Calculations on Al2Ni3Ti [P-3m1, no. 164] with DFT (r2SCAN) yield a σ_abs/V for a small spherical nanoparticle in water at λ = 400–700 nm of 13 μm²/μm³ and a σ_abs/V for a small spherical nanoparticle in water at λ = 700–1350 nm of 7.5 μm²/μm³. With MACE-MPA-0 (machine-learned potential), we obtain for neutral v_Ti (15-fold site) in Ti3GeN [Cmcm, no. 63] (30-atom cell, μ_i = μ_i(pure element)) an E_form of 2.86 eV. With DFT (r2SCAN), we obtain for FeMoV2 [P4/mmm, no. 123] an optical dielectric constant (real part, 633 nm) of 4.6 and an imaginary dielectric function ε_2(633 nm) of 31. With BEEF-vdW, we obtain for AlB2-type VB2 [P6/mmm, no. 191] a ρ × λ parallel to the c axis of 6.261 10⁻¹⁶ Ω m². Calculations on Ti2VCo [Fm-3m] with DFT (r2SCAN) yield a bare Drude plasma energy of 3.51 eV, a lowest volume plasmon energy E_p of 9.38 eV, a solar absorptance of an opaque sample of 46 %, a daylight transmittance of a 10 nm film of 15 % and a ⟨ε_2^inter⟩ (800–2500 nm) of 22. Calculations on Ge2SeTe [Cm, no. 8] (+3% (001) biaxial strain) with hybrid DFT (HSE06) yield a longest Se bond length in the first coordination shell of 3.312 Å and an out-of-plane strain ε_⊥ for the (001) orientation of -2.308 %. With hybrid DFT (HSE06), we obtain for C27H24FeN2 [P1, no. 1] a calculated smallest direct gap of 3.57 eV and a calculated electronic band gap E_g with SOC included of 3.52 eV. With r2SCAN with spin–orbit coupling, we obtain for NaZn2(SO3)2(OH)·H2O [P-1, no. 2] a spin splitting of the valence band of 0.00 meV, a valence-band spin-splitting coefficient α of 0.00 eV Å, a conduction-electron spin splitting of 0.00 meV and a conduction band spin splitting parameter α_c of 0.00 eV Å. With DFT (r2SCAN), we obtain for FeLa4 [Fdd2, no. 43] a cell volume per atom of 34.5 Å3/atom. Calculations on the (101) facet of MnZrGe [Pnma, no. 62] (outermost layer ZrGe, subsurface Zr) with DFT (r2SCAN) yield an outward shift δz of outer Zr atoms with respect to mid-slab of -0.15 Å and an outward shift δz of outer Ge atoms with respect to mid-slab of 0.04 Å. With hybrid DFT (HSE06), we obtain for Co on Hf's site in K2HfH6 [P-62m] (remark: further charges may be stable) a charge-state transition level (2+/3+) referenced to the VBM of 0.52 eV, a charge-state transition level (2+/3+) under the CBM of 4.36 eV, a charge-state transition level (1+/2+) referenced to the VBM of 1.09 eV, a charge-state transition level (1+/2+) under the CBM of 3.79 eV, a charge-state transition level (0/1+) referenced to the VBM of 2.79 eV and a charge-state transition level (0/1+) under the CBM of 2.10 eV. With r2SCAN+rVV10, we obtain for the (110) surface of Ge4TeSe3 [Pmn21] (ending in half a plane of Te over Ge) an outward shift δz of outer Te atoms with respect to mid-slab of 0.09 Å. Calculations on PdTi7Si16O48 [P2] with r2SCANh yield a formation energy from the elements of -3.00 eV per atom. With DFT (r2SCAN), we obtain for SnBaO2 [P21/c, no. 14] a square root of the a-axis mean-square displacement of Ba at 298 K of 0.120 Å, an rms displacement of Ba along the b axis at 298 K of 0.105 Å, a root-mean-square displacement of barium along the c axis at 298 K of 0.100 Å, a square root of the a-axis mean-square displacement of Sn at 298 K of 0.090 Å, an rms displacement of Sn along the b axis at 298 K of 0.102 Å and a root-mean-square displacement of tin along the c axis at 298 K of 0.104 Å. With r2SCAN+rVV10 and r2SCAN, we obtain for HfSr2S4 [Pbam, no. 55] a Fröhlich α (electrons) of 2.97, an electron polaron binding energy of 81 meV, a Fröhlich polaron coupling constant for holes of 3.00, a hole polaron binding energy of 80 meV, a hole polaron effective mass of 1.3 m0 and a ⟨ħω_LO⟩ of 26 meV. With HLE16, we obtain for C10H24P2O4 [C2/m, no. 12] (remark: doubtful) a m_h* (harmonic average over directions) of 3.258 m0.